First-principles data

1. MgS2 in R-3m: PBE volume of the unit cell (hexagonal axes) 188.6 Å³, number of formula units Z 3, volume per atom 20.95 Å³
2. orthorhombic molybdenum ferrite (Fe2MoO4) in Imm2: r²SCAN unit cell volume 308.0 Å³, number of atoms in the cell 28
3. rhombohedral SrHf2TiN4 in R-3m: r²SCAN conventional cell volume (hexagonal axes) 295.0 Å³, number of formula units Z 3
4. chalcopyrite BeSiN2 in I-42d: r²SCAN unit cell volume 133.4 Å³, number of formula units Z 4
5. tetragonal diplatinum silicide (Pt2Si) in I4/mmm: PBEsol unit cell volume 91.74 Å³, number of atoms in the cell 6
6. hexagonal Sm2Tl in P63/mmc: PBE cell volume (6 atoms) 181.4 Å³
7. Ag3AlGa2Se6 in C2: PBEsol unit cell volume 581.0 Å³, number of atoms in the cell 24
8. cubic ZrFe3Co8Al4 in Pm-3m: r²SCAN volume of the unit cell 191.0 Å³, number of formula units Z 1